First-principles data

formula & symmetry & functional & result \\
\hline
CaPtIn2 intermetallic & Cmcm, orthorhombic & r²SCAN & states at Fermi level with spin-orbit coupling 0.40 per eV per atom \\
Sc6Pt2In intermetallic & Immm, orthorhombic & r²SCAN & states at Fermi level with spin-orbit coupling 0.76 per eV per atom \\
Ho2Pd2Pb intermetallic & P4/mbm, tetragonal & r²SCAN & states at Fermi level with spin-orbit coupling 0.53 per eV per atom \\
Ir2GeSi & P21/c, monoclinic & r²SCAN & states at Fermi level with spin-orbit coupling 0.41 per eV per atom \\
Ac2PuTe3 (actinium plutonium telluride) & Immm, orthorhombic & r2SCAN+rVV10 & states at Fermi level with spin-orbit coupling 0.73 per eV per atom \\
LaPt4In4 & P63/mmc & r²SCAN & states at Fermi level with spin-orbit coupling 0.38 per eV per atom \\
YCu3Au2 & P6/mmm & r²SCAN & states at Fermi level with spin-orbit coupling 0.39 per eV per atom \\
WCoP2 (tungsten cobalt phosphide) & P63/mmc, hexagonal & r²SCAN & states at Fermi level with spin-orbit coupling 0.47 per eV per atom; cohesive energy with spin-orbit coupling 5.23 eV/atom \\
Ta2VFe5B2 (tantalum vanadium iron boride) & P4/mbm, tetragonal & r²SCAN & states at Fermi level with spin-orbit coupling 0.32 per eV per atom; cohesive energy with spin-orbit coupling 5.79 eV/atom \\
Tl3Cu2Br7 (thallium copper bromide) & I4/mmm, tetragonal & r2SCAN+rVV10 & states at Fermi level with spin-orbit coupling 0.22 per eV per atom \\
Cu4AuZn5 intermetallic & P4/mmm, tetragonal & r²SCAN & states at Fermi level with spin-orbit coupling 0.24 per eV per atom \\
LaNi2SnAs (lanthanum nickel tin arsenide) & P4/nmm, tetragonal & r²SCAN & states at Fermi level with spin-orbit coupling 0.70 per eV per atom \\